Simulation summary

Calculations on ZrCu<sub>2</sub>P<sub>2</sub> (Cmcm) with r²SCAN yield an energy above hull of 79 meV/atom, a cohesive energy of 4.75 eV/atom, a states at Fermi level of 0.26 per eV per atom, an unenhanced Sommerfeld coefficient of 3.05 mJ/(mol K²) and a density of 6.52 g/cm³.
With r2SCAN+rVV10, we obtain for Na<sub>3</sub>PaU<sub>2</sub>Te<sub>6</sub> (C2/m) an energy above hull of 8 meV/atom, a cohesive energy of 4.23 eV/atom, a states at Fermi level of 0.27 per eV per atom, an unenhanced Sommerfeld coefficient of 7.6 mJ/(mol K²), a density of 6.69 g/cm³ and a formation energy with spin-orbit coupling of -1.103 eV/atom.